{"compound": "SnTiS2Se2", "space_group": "Cm", "method": "PET-OMat-S (machine-learned potential)", "volume of the conventional unit cell (24 atoms) [Å³]": 578.6, "volume per atom [Å³]": 24.11}
{"compound": "Si2GeC", "space_group": "Cm", "method": "mBEEF", "volume of the unit cell [Å³]": 353.5, "number of formula units Z": 6}